DFT results

We ran r2SCAN on Mn7FeO16(NO2) in P1 (element: O) and found that its mean screening shift of the O 1s core level is 0.62 eV.